Simulation summary

* YScInAl (F-43m), (110) surface, 7.5 Å film: HSE06 work function 3.84 eV
* YNiGe(001) slab (Pnma, No. 62), terminated by half a layer of Y, with Y beneath: r2SCAN work function 2.85 eV
* MnFe$_4$Si$_3$(010) slab (Amm2, No. 38), terminated by 2 Si, with 2 Fe beneath: r2SCAN work function 4.82 eV
* Sc$_2$InN(10$\bar{1}$2) slab (P6$_3$/mmc, No. 194): r2SCAN work function 3.22 eV
* Ca$_3$Ni$_4$Ga$_4$(110) slab (I$\bar{4}$3m, No. 217), terminated by half a layer of Ca, with Ga beneath: r2SCAN work function 2.74 eV
* Hf11N12 (P-1), (21-1) surface: r2SCAN work function 2.10 eV
* bismuth nickel oxide(111) slab (P2$_1$/c, No. 14): r2SCAN work function 5.82 eV
* CaIr$_3$B$_2$(10$\bar{1}$2) slab (P6/mmm, No. 191): r2SCAN work function 3.84 eV
* HfTi$_2$Ga$_2$(100) slab (P4/mbm, No. 127), d$_{slab}$ = 10.8 Å: r2SCAN+SOC work function 4.01 eV
* Sc$_3$PtSi$_3$(001) slab (Pnma, No. 62): r2SCAN work function 3.69 eV
* Pt$_9$In$_2$Bi(112) slab (P4/mmm, No. 123): r2SCAN work function 4.84 eV
* La$_3$RuGe$_3$(010) slab (Cmcm, No. 63): r2SCAN work function 2.35 eV
* La$_6$P$_2$Te$_3$S(100) slab (C2/m, No. 12), La-terminated, with PTe, La, La and TeS beneath: r2SCAN+rVV10 work function 2.88 eV
* Hf$_2$Co$_3$Al(10$\bar{1}$0) slab (P6$_3$/mmc, No. 194), d$_{slab}$ = 8.7 Å: HSE06 (remark: doubtful: the cells may be in different spin or electronic states, so their differences needn't come from the stated change) work function 3.87 eV
* BaCo$_2$Si$_2$, slab model of the (101) surface, around 11 Å in thickness, indices relative to the ordered structure's axes, outermost Si exchanged for Ge: r2SCAN (remark: doubtful) work function 4.39 eV
* C15 NbCr2 (Fd-3m), (111) surface, ending in half a plane of Cr over Nb: r2SCAN work function 3.27 eV